{"compound": "CuAlSeS", "space_group": "I212121", "system": "at 600 K", "method": "DFT-r2SCAN", "κph [W/(m·K)]": 2.3, "isotopically pure κph [W/(m·K)]": 2.3, "lattice thermal conductivity κL for 100 nm grains [W/(m·K)]": 1.4, "thermal diffusivity α (lattice only) [mm²/s]": 1.2, "heat capacity at constant volume (Cv) [MJ/(m³ K)]": 2.02, "heat-capacity-weighted anharmonic linewidth-to-frequency ratio in percent": 6.4}